First-principles data

crystal  symmetry  case  functional  remark  result
Pt<sub>5</sub>AuSi  P4/mmm  -  r²SCAN  -  energy above the convex hull 41 meV per atom; cohesive energy per atom 5.52 eV/atom; electronic DOS g(E<sub>F</sub>) 0.66 per eV per atom; band value of the electronic specific heat coefficient 10.92 mJ/(mol K²); crystallographic density D<sub>x</sub> 18.14 g/cc; formation energy E<sub>f</sub> calculated with spin–orbit coupling (SOC) -0.285 eV/atom
Ba<sub>2</sub>Mg<sub>16</sub>Ga  R3m  -  r²SCAN  -  energy above the convex hull 28 meV per atom; cohesive energy per atom 1.88 eV/atom; electronic DOS g(E<sub>F</sub>) 0.45 per eV per atom; band value of the electronic specific heat coefficient 20.3 mJ/(mol K²); crystallographic density D<sub>x</sub> 2.46 g/cc
Co<sub>3</sub>NiCu<sub>4</sub>  Fmm2  -  PBEsol+DMFT  -  electronic specific heat coefficient 170.16 mJ/(mol K²)
MoMn<sub>2</sub>  Fd-3m  -  r²SCAN  -  energy above the convex hull 128 meV per atom; cohesive energy per atom 3.90 eV/atom; electronic DOS g(E<sub>F</sub>) 0.66 per eV per atom; band value of the electronic specific heat coefficient 4.65 mJ/(mol K²); crystallographic density D<sub>x</sub> 8.32 g/cc
ZrGa2-type TiAl<sub>2</sub>  -  +6.75% [001]/[010] shear strain  PBEsol+DMFT  -  electronic specific heat coefficient 3.243 mJ/(mol K²)
a-Ge<sub>23</sub>Sb<sub>11</sub>Se<sub>66</sub>  -  -  r2SCAN+rVV10  a learned potential made the glass  vibrational entropy S<sub>vib</sub> at 300 K 4.96 k_B per atom; phonon zero-point energy 27.0 meV per atom
CaRu<sub>2</sub>GeAs  I4mm  -  PBEsol+DMFT  -  electronic specific heat coefficient 7.460 mJ/(mol K²)
Mg<sub>2</sub>Ni<sub>21</sub>P<sub>6</sub>  Fm-3m  -  r²SCAN  -  energy above the convex hull 14 meV per atom; cohesive energy per atom 4.61 eV/atom; electronic DOS g(E<sub>F</sub>) 0.44 per eV per atom; band value of the electronic specific heat coefficient 29.9 mJ/(mol K²); crystallographic density D<sub>x</sub> 7.42 g/cc
DyBi<sub>2</sub>O<sub>4</sub>Br  P4/mmm  -  r²SCAN  -  S<sub>vib</sub>(50 K) 28.8 J/(mol K); S<sub>vib</sub>(100 K) 80.8 J/(mol K); S<sub>vib</sub>(200 K) 164.8 J/(mol K); S<sub>vib</sub>(298 K) 228.8 J/(mol K); S<sub>vib</sub>(600 K) 356.8 J/(mol K); S<sub>vib</sub>(1000 K) 456.0 J/(mol K)
eta-carbide-type Ti<sub>4</sub>Ir<sub>2</sub>O  -  -  r²SCAN  -  energy above the convex hull 0.0 meV per atom; cohesive energy per atom 6.55 eV/atom; electronic DOS g(E<sub>F</sub>) 0.86 per eV per atom; band value of the electronic specific heat coefficient 14.21 mJ/(mol K²); crystallographic density D<sub>x</sub> 10.04 g/cc; formation energy E<sub>f</sub> calculated with spin–orbit coupling (SOC) -1.437 eV/atom
Mn2Fe2Ni3  R3m  at 5 GPa  PBEsol+DMFT  -  electronic specific heat coefficient 65.464 mJ/(mol K²)
D019 CrCo3  P63/mmc  -  r²SCAN  -  energy above the convex hull 140 meV per atom; cohesive energy per atom 4.28 eV/atom; electronic DOS g(E<sub>F</sub>) 0.54 per eV per atom; band value of the electronic specific heat coefficient 5.12 mJ/(mol K²); crystallographic density D<sub>x</sub> 8.57 g/cc